Simulation summary

[DFT-HSE06] cubic Cu3O6W (space group Pa-3, no. 205): optical dielectric constant = 4.48, refr. index = 2.12, Δn = 0.000, below-gap reflectance = 0.128, electronic polarizability αe = 15.0 Å³ per formula unit
[DFT-r2SCAN] tetragonal Pt2RhRu (space group I-4m2, no. 119): ρ × λ (worst axis) = 8.27 ×10⁻¹⁶ Ω m²
[r²SCAN+rVV10 with HSE06 band edges] aluminum niobate (001)/zinc oxide (10-10): Ev(AlNbO4) - Ev(ZnO) = -1.73 eV, Ec(AlNbO4) - Ec(ZnO) = 0.86 eV
[r²SCAN+rVV10] rhombohedral Bi5Cl12Ga3 (space group R-3c, no. 167) (remark: without LO-TO splitting): ω_max(Γ) = 383 cm-1
[DFT-r2SCAN] YSc2GaC (space group P4/mmm): centroid of the occupied Ga 4p PDOS (EF = 0) = -1.23 eV, C 2p orbital occupancy per atom = 3.5, centroid of the occupied C 2p PDOS (EF = 0) = -2.29 eV
[r²SCAN with HSE06 band edges] monoclinic FeSbSe (space group P2_1/c, no. 14), interstitial hydrogen (H(i)): number of unpaired electrons in the +1 charge state = 0.00, number of unpaired electrons in the 0 charge state = 1
[DFT-PBEsol] orthorhombic Ba2CuGe4Pt3 (space group C222, no. 21), cobalt replacing platinum (Co(Pt)) (4-fold site), 1-in-9 replacement: energy of substitution = 1.3 eV
[r²SCAN+rVV10] tetragonal Ga4GeSb2Te (space group I-42m, no. 121), neutral gallium vacancy (V(Ga)), Ga-rich chemical potentials: defect formation enthalpy ΔHf = 2.2 eV
[r²SCAN+rVV10] monoclinic AsBa2BiGa (space group P2_1/m, no. 11): small-sphere absorption in water over the 400–700 nm range = 13 μm²/μm³, small-sphere absorption in water over the 700–1350 nm range = 8.0 μm²/μm³
[DFT-r2SCAN] Rb2ZrSiO5 (space group Pnma): density-of-states mass of conduction electrons = 3.0 m_e, electron effective density of states (Nc) at 300 K = 1.3e+20 per cm³, ΔE to next CB = 0.00 eV, effective mass of holes = 2.5 m_e, valence band DOS mass = 6.2 m_e, 300 K effective density of valence-band states NV = 3.9e+20 per cm³
[DFT-r2SCAN] La2OSeF2 (space group P63/m): density-of-states mass of conduction electrons = 1.1 m_e, electron effective density of states (Nc) at 300 K = 2.9e+19 per cm³, ΔE to next CB = 0.11 eV, effective mass of holes = 2.1 m_e, valence band DOS mass = 2.4 m_e, 300 K effective density of valence-band states NV = 9.6e+19 per cm³
[DFT-r2SCAN] ScHfNiRu (space group F-43m): CIELAB lightness = 71, CIELAB a* = 2, b* (CIELAB color) = 2, chroma C* = 3
[DFT-r2SCAN] orthorhombic AlLuRh (space group Pnma, no. 62): ε′(633 nm) = -2.2, Im(ε) at 633 nm = 16
[DFT-HSE06] orthorhombic EuGeNiSi (space group Cmcm, no. 63): computed band-gap energy = 0.0 eV
[r²SCAN+rVV10] lead telluride (110) on a CaIr2P2 (10-10) substrate: work of separation per unit area = 1.17 J/m², shortest interatomic distance across the interface = 2.67 Å
[HSE06 + SOC] orthorhombic C2WY (space group Pnma, no. 62): intrinsic carrier density at 300 K = 1.9e+21 per cm³, intrinsic carrier density at 600 K = 2e+21 per cm³, intrinsic carrier density at 900 K = 2.2e+21 per cm³
[r²SCAN + SOC] VPdPt2 (space group P4/mmm): V orbital moment for magnetization along the c axis = -0.021 Bohr magnetons, Pt orbital moment for magnetization along the c axis = 0.062 Bohr magnetons, mL(V) with spins along the a direction = 0.003 Bohr magnetons, mL(Pt) with spins along the a direction = 0.061 Bohr magnetons
[DFT-r2SCAN] tetragonal Mg2S4SeZn3 (space group I-4m2, no. 119), for T = 300 K: phonon frequency at which cumulative κ_lat reaches 50% of the total = 54 cm-1, phonon frequency at which cumulative κ_lat reaches 90% of the total = 104 cm-1
[DFT-r2SCAN] Ba24Sr11InO36 (space group Pm): volume = 20 Å^3/atom
[the study of adsorption in HSE06 (starting from r²SCAN's structures)] PbZrO4 (space group I41/a), (001) surface: ΔE_H* (HSE06) = -1.54 eV
[DFT-r2SCAN] Ba2CuGeSi2 (space group Fmmm): small-sphere absorption in water over the 400–700 nm range = 12 μm²/μm³, small-sphere absorption in water over the 700–1350 nm range = 5.2 μm²/μm³
[DFT-r2SCAN] orthorhombic Ag2Se4SnSr (space group I222, no. 23): bandgap (r2SCAN, SOC not included) = 0.20 eV
[DFT-r2SCAN] monoclinic La2S6ScV (space group P2_1/c, no. 14): net magnetic moment μ = 0.2 μ_B/atom
[DFT-r2SCAN] monoclinic Cs2O7P2Rb2 (space group C2/m, no. 12): O 2p orbital occupancy per atom = 5.1, normalized first moment of the occupied O 2p projected density of states about the VBM = -2.23 eV